Computed values

Calculations on Tm on Sc's site in ScAl7N8 (Cm) with HSE yield a ZPL (e⁻ capture at q = +1) of 4.93 eV, a Franck-Condon shift d$_{FC}$ for capture of an electron by a center of charge +1 of 0.77 eV, an average phonon energy ⟨ħω⟩ for electron trapping at a defect of charge +1 of 72 meV, a lower bound on the Huang–Rhys factor S for electron capture in charge state +1 of 10.7, a classical barrier for nonradiative electron capture in the +1 charge state of 5.65 eV and an emission peak energy for radiative electron capture in charge state +1 of 4.16 eV.
With r2SCAN with HSE06 band edges, we obtain for a substitutional calcium impurity at the yttrium site in InMgYS$_{4}$ (Imma) (remark: further charges may be stable) a ZPL (e⁻ capture at q = 0) of 1.25 eV, a Franck-Condon shift d$_{FC}$ for capture of an electron by a center of charge 0 of 0.60 eV, an average phonon energy ⟨ħω⟩ for electron trapping at a defect of charge 0 of 25 meV, a lower bound on the Huang–Rhys factor S for electron capture in charge state 0 of 24.4, a classical barrier for nonradiative electron capture in the 0 charge state of 0.17 eV and an emission peak energy for radiative electron capture in charge state 0 of 0.64 eV.
With r2SCAN with HSE06 band edges, we obtain for F vacancy in AcSF (P4/nmm) a zero-phonon line energy E$_{ZPL}$ for capture of a hole by the defect with charge 0 of 2.71 eV, a relaxation energy for hole capture in charge state 0 of 0.65 eV, a mean phonon energy ħω for hole capture at q = 0 of 22 meV, a lower bound on the electron–phonon coupling strength (Huang–Rhys S) for hole capture at defect charge 0 of 29.0, a classical hole capture barrier from the configuration coordinate diagram (initial charge 0) of 1.62 eV and a peak photon energy emitted if hole capture by the 0 charge state is radiative of 2.06 eV.
With r2SCAN with HSE06 band edges, we obtain for Mg on Sn's site in rutile SnO2 (P42/mnm) a zero-phonon line energy E$_{ZPL}$ for capture of a hole by the defect with charge -2 of 1.55 eV, a relaxation energy for hole capture in charge state -2 of 0.31 eV, a classical hole capture barrier from the configuration coordinate diagram (initial charge -2) of 1.22 eV and a peak photon energy emitted if hole capture by the -2 charge state is radiative of 1.23 eV.
With r2SCAN with HSE06 band edges, we obtain for a substitutional manganese impurity at the barium site in Ba$_{3}$P$_{6}$O$_{6}$N$_{8}$ (P$\bar{3}$) (2d position, fractional coordinates 1/3, 2/3, 0.11) (remark: further charges may be stable) a zero-phonon line energy E$_{ZPL}$ for capture of a hole by the defect with charge -1 of 4.31 eV, a relaxation energy for hole capture in charge state -1 of 0.90 eV, a peak photon energy emitted if hole capture by the -1 charge state is radiative of 3.41 eV and a photoluminescence linewidth at 300 K for recombination of a valence-band hole with the defect in charge state -1 of 0.61 eV.
Calculations on a silicon vacancy in breyite (monocalcium silicate) (Wyck. 2i, x/a = 0.27, y/b = 0.77, z/c = 0.98) with HSE (remark: further charges may be stable) yield a zero-phonon line energy E$_{ZPL}$ for capture of a hole by the defect with charge -2 of 3.74 eV, a relaxation energy for hole capture in charge state -2 of 1.92 eV, a mean phonon energy ħω for hole capture at q = -2 of 80 meV, a lower bound on the electron–phonon coupling strength (Huang–Rhys S) for hole capture at defect charge -2 of 24.0, a classical hole capture barrier from the configuration coordinate diagram (initial charge -2) of 0.43 eV and a peak photon energy emitted if hole capture by the -2 charge state is radiative of 1.82 eV.
With r2SCAN with HSE06 band edges, we obtain for a silicon self-interstitial in C-type lutetium disilicate (remark: further charges may be stable) a ZPL (e⁻ capture at q = +4) of 3.47 eV, a Franck-Condon shift d$_{FC}$ for capture of an electron by a center of charge +4 of 2.28 eV, an emission peak energy for radiative electron capture in charge state +4 of 1.19 eV and a full width at half maximum of the emission band at 300 K for electron capture at charge +4 of 0.82 eV.
Calculations on antisite silicon on the nitrogen sublattice in alpha-trisilicon tetranitride (P31c) (Wyckoff position 2a (0, 0, 0.29)) with DD-RSH-CAM (remark: further charges may be stable) yield a zero-phonon line energy E$_{ZPL}$ for capture of a hole by the defect with charge -1 of 5.04 eV, a relaxation energy for hole capture in charge state -1 of 0.82 eV, a mean phonon energy ħω for hole capture at q = -1 of 89 meV, a lower bound on the electron–phonon coupling strength (Huang–Rhys S) for hole capture at defect charge -1 of 9.2, a classical hole capture barrier from the configuration coordinate diagram (initial charge -1) of 5.45 eV and a peak photon energy emitted if hole capture by the -1 charge state is radiative of 4.22 eV.